{"compound": "K2ZnSiSe4", "space_group": "Fddd", "method": "r²SCAN+rVV10", "highest phonon frequency [cm-1]": 456, "highest longitudinal phonon frequency at gamma [cm-1]": 456, "mean phonon frequency [cm-1]": 153, "Debye temperature of the mean phonon frequency [K]": 293, "widest phonon gap [cm-1]": 176, "zero point energy [meV/atom]": 28.4}
{"compound": "Cu2Au", "space_group": "I41/amd", "system": "(001) slab, t_film = 23.0 Å", "method": "HSE06", "density of states within about 0.2 eV of the Fermi level [states/eV per atom]": 0.231}
{"compound": "Pa3NaCs4Se8", "space_group": "R-3m", "method": "r²SCAN+rVV10", "volume [Å³/atom]": 33.4}
{"compound": "Hf2N2S", "space_group": "Immm", "method": "r2SCAN", "vibrational free energy (50 K) [meV/atom]": 61, "vibrational free energy (100 K) [meV/atom]": 59, "vibrational free energy (200 K) [meV/atom]": 46, "vibrational free energy (298 K) [meV/atom]": 27, "vibrational free energy (600 K) [meV/atom]": -72, "vibrational free energy (1000 K) [meV/atom]": -257}
{"compound": "ilmenite KSbO3", "system": "(0001) slab", "method": "r2SCAN", "surface semilocal electron affinity [eV]": 0.56, "surface semilocal ionisation energy [eV]": 4.21}
{"compound": "GaRb3Cl6", "space_group": "Cmc21", "method": "r²SCAN+rVV10", "field gradient Vzz (Ga) [×10²¹ V/m²]": 1.63, "field gradient's asymmetry (Ga)": 0.94, "quadrupole coupling size (Ga) [MHz]": 6.75, "highest NQR line (Ga) [MHz]": 3.84}
{"compound": "PdGeO4", "space_group": "C2/m", "system": "N_O defect, 4i Wyckoff site with reduced coordinates (0.39, 0, 0.14)", "method": "r²SCAN+rVV10 with HSE06 band edges", "transition level above valence band (+1/0) [eV]": 0.43, "transition level below conduction band (+1/0) [eV]": 2.69, "transition level above valence band (0/-1) [eV]": 2.18, "transition level below conduction band (0/-1) [eV]": 0.93}
{"compound": "SrRu2Zn2B", "space_group": "P4/mmm", "system": "(100) surface, ending in RuZn2 over SrRuB and, on the other side, ending in SrRuB over RuZn2", "method": "r2SCAN", "mean surface energy [J/m²]": 1.63, "mean tensile surface stress averaged over directions [N/m]": 1.6}
{"compound": "Ga2Mg2Ca", "space_group": "I4/mmm", "method": "r2SCAN", "electrons per atom (filled shells, Ga 4s)": 1.4, "band centre from the Fermi level (filled shells, Ga 4s) [eV]": -6.25, "electrons per atom (filled shells, Ga 4p)": 3.3, "band centre from the Fermi level (filled shells, Ga 4p) [eV]": -1.85}
{"compound": "Au6Tl4Se5", "space_group": "P31m", "method": "r2SCAN", "net magnetic moment [μB/atom]": 0.00}
{"compound": "Zr3N2", "space_group": "R-3m", "system": "uniaxial strain ∥ [1-100]: -2.4%", "method": "HSEsol", "density of states within about 0.2 eV of the Fermi level [states/eV per atom]": 0.269, "energy relative to the unstrained cell [meV/atom]": 7.488, "uniaxial stress, positive in tension [GPa]": -7.644}
{"compound": "Ag3PO4", "space_group": "C2/c", "method": "r2SCAN", "distance to the next valence band [eV]": 0.34}